DFT results

Rb3InS3 (C2/m)
functional: r2SCAN+rVV10
unit cell volume: 930.7 Å³
number of atoms in the cell: 28

BaAg2Zn2 (Fmmm)
functional: HISS
unit cell volume: 480.7 Å³
number of atoms in the cell: 20

C14H10N2 (P21/c)
functional: r2SCAN+D3(BJ)
unit cell volume: 465.7 Å³
number of formula units Z: 2

InAl2PSb2 (Imm2)
functional: PBEsol
unit cell volume: 331.2 Å³
number of formula units Z: 2
volume per atom: 27.60 Å³

ScBi2SbSe2Te4 (Pm)
functional: HSE06+D3(BJ)
unit cell volume (10 atoms): 292.3 Å³

Co3PtGa5 (R3m)
functional: r²SCAN
unit cell volume (hexagonal axes, 27 atoms): 364.0 Å³
volume per atom: 13.48 Å³

4H-Ge (P63/mmc)
functional: SCAN
unit cell volume (8 atoms): 183.4 Å³

BaAgF6 (C2/m)
functional: PBEsol
unit cell volume (Z = 2): 235.8 Å³
volume per atom: 14.74 Å³

BaYAu2O5 (P4/mmm)
functional: PBE
unit cell volume: 143.4 Å³
number of formula units Z: 1

BaYAgTe3 (Cmcm)
functional: r2SCAN+SOC
unit cell volume (24 atoms): 787.1 Å³

Na4BaO3 (P3m1)
functional: r²SCAN
unit cell volume: 135.4 Å³
number of atoms in the cell: 8
volume per atom: 16.92 Å³

Pb3Se4 (C2/m)
functional: r2SCAN+rVV10
unit cell volume: 418.0 Å³
number of atoms in the cell: 14

In2GaAlSe6 (Cm)
functional: PBEsol
unit cell volume (20 atoms): 552.4 Å³

Co3Ga2Ge (Cmmm)
functional: PBEsol
unit cell volume (Z = 2): 139.1 Å³

Ti3Co2Ga3 (P-62m)
functional: MACE-MPA-0 (machine-learned potential)
unit cell volume: 114.1 Å³
number of atoms in the cell: 8

Sr2TiSnO6 (P4/mmm)
functional: SevenNet-0 (machine-learned potential)
unit cell volume (10 atoms): 130.8 Å³
volume per atom: 13.08 Å³